First-principles data

Calculations on a neutral Sr vacancy in Sr3Al3TaSi2O14 (space group P321) (Sr-rich) with r²SCAN yield a net moment change of 0.0 μ_B.